DFT results

According to DFT-r2SCAN, Ru incorporated on the vanadium sublattice in orthorhombic VTaO5 [Pnma] (1 in every 4 substituted) has a total magnetic moment per cell of 1 μ_B and a largest local magnetic moment (spin contribution) of 0.462 μ_B.
At the DFT-r2SCAN level, a neutral missing Al atom in tetragonal Al2MgGeN4 [I-42m] (supercell of 40 atoms) shows a total magnetic moment per cell of 3 μ_B and a largest local magnetic moment (spin contribution) of 0.522 μ_B.
At the DFT-r2SCAN level, neutral antisite Bi on the Se sublattice in rhombohedral bismuth triselenide (Bi2Se3) [R-3c] (supercell of 30 atoms) (remark: doubtful: the moment doesn't fit the electron count, so bands are partly filled on this k-mesh) shows a total magnetic moment per cell of 0.753 μ_B and a largest local magnetic moment (spin contribution) of 0.178 μ_B.
At the HSE06+D3(BJ) level, the neutral vanadium self-interstitial in monoclinic PtSnVS6 [Cm] (supercell of 27 atoms) shows a total magnetic moment per cell of 8 μ_B, a largest local magnetic moment (spin contribution) of 1.891 μ_B and a density of electronic states g(E) within roughly 0.4 eV on either side of the Fermi level of 0.008 states/eV per atom.